DFT results

Formula & Symmetry & Case & Method & Share of the lattice thermal conductivity that is tunnelling between modes at 300 K by the Boltzmann equation in r2SCAN, with one element's mass changed [%] & Share of the heat-carrying phonons' scattering that is by four-phonon collisions at 300 K by the Boltzmann equation in r2SCAN, with one element's mass changed [%] & Free path beyond which half of the heat is carried at 300 K by the Boltzmann equation in r2SCAN, with one element's mass changed [nm] & Lattice thermal conductivity along a at 300 K by the Boltzmann equation in r2SCAN, with one element's mass changed [W/(m K)] & Lattice thermal conductivity along b at 300 K by the Boltzmann equation in r2SCAN, with one element's mass changed [W/(m K)] & Lattice thermal conductivity along c at 300 K by the Boltzmann equation in r2SCAN, with one element's mass changed [W/(m K)] \\
\hline
Mg2GaAsN4 & Pmn21 & temperature: 300, mass of: As, mass: 31.0 & Boltzmann equation in r2SCAN, with As's mass set to 31 & 0.41 & 2.0 & 232.9 & 56.23 & 39.30 & 56.76 \\
RuAsP & Pmn21 & temperature: 300, mass of: As, mass: 31.0 & Boltzmann equation in r2SCAN, with As's mass set to 31 & 0.00 & 2.0 & 88.9 & 37.84 & 32.59 & 36.06 \\
rhombohedral MgBeTeS & R3m & temperature: 300, mass of: S, mass: 127.6 & Boltzmann equation in r2SCAN+rVV10, with S's mass set to 127.6 & 0.18 & 13.7 & 98.4 & 34.31 & 34.31 & 22.49 \\
CuAlSeS & I212121 & temperature: 300, mass of: Al, mass: 69.7 & Boltzmann equation in r2SCAN, with Al's mass set to 69.7 & 2.09 & 14.0 & 150.0 & 6.25 & 5.73 & 6.23 \\
MgHgZn2Se4 & I-42m & temperature: 300, mass of: Hg, mass: 112.4 & Boltzmann equation in r2SCAN+rVV10, with Hg's mass set to 112.4 & 4.00 & 26.8 & 32.1 & 3.13 & 3.13 & 2.43 \\